Simulation summary

With r2SCAN, we obtain for Li2InAsS4 (space group I-42m) a volume of 21.9 Å³ per atom.
Calculations on a native In interstitial in wolframite InTaO₄ (in the growth that favours it most) with r²SCAN with HSE06 band edges (remark: further charges may be stable) yield a defect formation energy at the valence band maximum (q = +3) of -6.24 eV and a defect formation energy at the valence band maximum (q = +2) of -2.12 eV.
With r²SCAN+rVV10, we obtain for monoclinic PoI₂Br₆ (space group C2/c, #15) an average Bader volume of Po of 22.0 Å³, an average Bader volume of I of 42.1 Å³ and an average Bader volume of Br of 38.5 Å³.
With Tersoff (force field), we obtain for zinc-blende SiGe (+3.6% shear strain between [001] and [110]) a min. optical phonon freq. at Γ (imag. as negative) of 436.3 cm^-1.
Calculations on rhombohedral TiNbC₂ (space group R-3m, #166) with r2SCAN yield a shear modulus of 210 GPa and an elastic modulus of 507 GPa.
Calculations on the Y₂BiO₂ (001) (I4/mmm)/InGa₃N₄ (010) (Cm) [wurtzite (11-20)] interface with r²SCAN+rVV10 (remark: this method failed a lab check: work of separation) yield a work per unit area to separate the interface into two free surfaces of 2.77 J m-2.
Calculations on neutral Ba on the La site (next to 12 La) in tetragonal BaLa₄ (space group I4/mmm, #139) (25-atom cell) with HSE06 yield a DOS near E_F (about ±0.4 eV) of 1.233 states/eV per atom.
Calculations on cubic SrAu₄Bi (space group F-43m, #216) with r2SCAN (remark: metallic, and in good metals electrons carry most of the heat) yield a bulk/shear modulus ratio of 3.74, a longitudinal sound velocity v_L of 3.05 km s⁻¹, a shear-wave speed c_s of 1.36 km s⁻¹, an average sound velocity of 1.53 km s⁻¹, a Debye temperature θ_D of 162 K and a glass limit of κ_lat of 0.41 W m⁻¹ K⁻¹.
Calculations on monoclinic Na₂TiSb₂S₆ (space group C2/m, #12) with r2SCAN yield a centre of gravity of the occupied S 3p states with respect to the top of the valence band of -3.32 eV.
Calculations on interstitial Cu in orthorhombic Cs₄Mg₃H₁₀ (space group Cmce, #64) with r²SCAN with HSE06 band edges (remark: further charges may be stable) yield an E_ZPL (electron capture, initial charge +2) of 3.12 eV, a reorganization energy for electron capture by the q = +2 defect of 1.36 eV, a luminescence peak if a centre of charge +2 captures an electron radiatively of 1.75 eV and a FWHM at 300 K of the luminescence from electron capture by a centre of charge +2 of 0.84 eV.
Calculations on triclinic GdAl₂₂O₃₄ (space group P-1, #2) with r2SCAN yield an EFG V_zz (Gd) of -25.1 ×10²¹ V/m², a (V_xx − V_yy)/V_zz at the Gd site of 0.23, a magnitude of e²qQ/h at the Gd site of 771 MHz and a max. NQR freq. (Gd) of 389 MHz.
With RPBE, we obtain for hexagonal BaMnO₃ (space group P6₃mc, #186) a high-frequency dielectric constant ε_∞ of 5.38.
Calculations on triclinic C₁₈H₁₈N₄O₄ (space group P-1, #2) with HSE06 yield a computed band gap E_g of 3.40 eV.
Calculations on tetragonal CaSe₂ (space group I4/mcm, #140) with r2SCAN yield a vibrational free energy at 50 K of 26 meV atom⁻¹, a vibrational free energy at 100 K of 21 meV atom⁻¹, a vibrational free energy at 200 K of -1 meV atom⁻¹, a vibrational free energy at 298 K of -34 meV atom⁻¹, a vibrational free energy at 600 K of -180 meV atom⁻¹ and a vibrational free energy at 1000 K of -432 meV atom⁻¹.
With r2SCAN, we obtain for orthorhombic La₃RhPd₂ (space group Cmmm, #65) a worst-axis resistivity scaling figure of merit ρ_0 × λ of 15.8 ×10⁻¹⁶ Ω m².
Calculations on Mn2PS6 (space group P-31m) with r²SCAN+rVV10 yield an E_form of -0.61 eV per atom.
With r²SCAN with hybrid band edges, we obtain for amorphous Ta0.9Hf0.1O2.45 on GaN (remark: a learned potential made the glass) a valence band offset (VBO, barrier for holes) of 1.128 eV.
Calculations on a Sb dopant on a Te site in orthorhombic MgTe₂O₅ (space group Pbcn, #60) with r²SCAN+rVV10, against HSE06's band edges yield an acceptor charge transition level referenced to the VBM of 0.75 eV and a depth ΔE of the deepest defect level from the closer of E_c and E_v of 0.75 eV.
Calculations on orthorhombic TiP₂ (space group Pnma, #62) with r2SCAN yield an E_form of -0.88 eV per atom.
With r2SCAN, we obtain for rhombohedral Sr₂PdPtO₆ (space group R-3, #148) a root-mean-square displacement of oxygen along the c axis at 298 K of 0.163 Å and an rms vibrational amplitude of oxygen in a direction perpendicular to c at 298 K of 0.108 Å.
Calculations on monoclinic KNaY₂Cl₈ (space group P2/m, #10) with r²SCAN+rVV10 shifted to the HSE06 gap yield a photon energy at which the direct absorption coefficient reaches 1 μm⁻¹ of 6.35 eV, a computed onset–gap separation (E_onset − E_gap) of 0.78 eV, a photon energy at which the direct absorption coefficient reaches 10 μm⁻¹ of 6.47 eV, an α at 589 nm (direct transitions only) of 0.00 per μm and an ideal solar cell efficiency for a 0.5 μm thick absorber with direct absorption only of 0.0 %.
With r2SCAN, we obtain for hexagonal Mg₂PtGa (space group P6₃/mmc, #194) an interband contribution to ε_2 at 0.5 eV of 6.3, an interband contribution to ε_2 at 0.75 eV of 12, an interband contribution to ε_2 at 1 eV of 22, an interband contribution to ε_2 at 1.25 eV of 17, an interband contribution to ε_2 at 1.5 eV of 11 and an interband contribution to ε_2 at 2 eV of 14.
Calculations on HfIr₃ on a diamond (100) substrate with r²SCAN with HSE06 band edges (remark: this method failed its lab check) yield an n-type Schottky barrier height of 4.35 eV and a p-type Schottky barrier height of 0.95 eV.
Calculations on Ca2Ni3Al9 (space group Cmcm) with r2SCAN yield an interband contribution to ε_2 at 3 eV of 21 and an interband contribution to ε_2 at 5 eV of 7.0.